First-principles data

Sn3Bi4 (No. 215) by r²SCAN+rVV10 → energy above the hull (EAH) 71 meV/atom, cohesive energy of the solid 2.87 eV atom⁻¹, calculated density 7.62 g/cm^3, formation energy per atom including spin-orbit coupling 0.096 eV atom⁻¹